Computed values

We ran Boltzmann equation in r2SCAN+rVV10, with Zn's mass set to 112.4 on chalcopyrite ZnSnP2 in I-42d (temperature: 300, mass of: Zn, mass: 112.4) and found that its share of the lattice thermal conductivity that is tunnelling between modes at 300 K by the Boltzmann equation in r2SCAN, with one element's mass changed is 0.74 %, its share of the heat-carrying phonons' scattering that is by four-phonon collisions at 300 K by the Boltzmann equation in r2SCAN, with one element's mass changed is 13.1 %, its free path beyond which half of the heat is carried at 300 K by the Boltzmann equation in r2SCAN, with one element's mass changed is 324.9 nm, its lattice thermal conductivity along a at 300 K by the Boltzmann equation in r2SCAN, with one element's mass changed is 30.79 W/(m K), its lattice thermal conductivity along b at 300 K by the Boltzmann equation in r2SCAN, with one element's mass changed is 30.79 W/(m K) and its lattice thermal conductivity along c at 300 K by the Boltzmann equation in r2SCAN, with one element's mass changed is 32.44 W/(m K).
We ran Boltzmann equation in r2SCAN+rVV10, with Hg's mass set to 9 on ordered Mg0.5Hg0.5Te in I-42d, No. 122 (temperature: 300, mass of: Hg, mass: 9.0) and found that its share of the lattice thermal conductivity that is tunnelling between modes at 300 K by the Boltzmann equation in r2SCAN, with one element's mass changed is 7.85 %, its share of the heat-carrying phonons' scattering that is by four-phonon collisions at 300 K by the Boltzmann equation in r2SCAN, with one element's mass changed is 31.5 %, its free path beyond which half of the heat is carried at 300 K by the Boltzmann equation in r2SCAN, with one element's mass changed is 84.0 nm, its lattice thermal conductivity along a at 300 K by the Boltzmann equation in r2SCAN, with one element's mass changed is 2.63 W/(m K), its lattice thermal conductivity along b at 300 K by the Boltzmann equation in r2SCAN, with one element's mass changed is 2.63 W/(m K) and its lattice thermal conductivity along c at 300 K by the Boltzmann equation in r2SCAN, with one element's mass changed is 2.41 W/(m K).
We ran Boltzmann equation in r2SCAN, with Zn's mass set to 1 on ZnPt3O6 in Cmmm, No. 65 (temperature: 300, mass of: Zn, mass: 1.0) and found that its share of the lattice thermal conductivity that is tunnelling between modes at 300 K by the Boltzmann equation in r2SCAN, with one element's mass changed is 0.00 %, its share of the heat-carrying phonons' scattering that is by four-phonon collisions at 300 K by the Boltzmann equation in r2SCAN, with one element's mass changed is 4.0 %, its free path beyond which half of the heat is carried at 300 K by the Boltzmann equation in r2SCAN, with one element's mass changed is 186.2 nm, its lattice thermal conductivity along a at 300 K by the Boltzmann equation in r2SCAN, with one element's mass changed is 61.88 W/(m K), its lattice thermal conductivity along b at 300 K by the Boltzmann equation in r2SCAN, with one element's mass changed is 47.03 W/(m K) and its lattice thermal conductivity along c at 300 K by the Boltzmann equation in r2SCAN, with one element's mass changed is 88.19 W/(m K).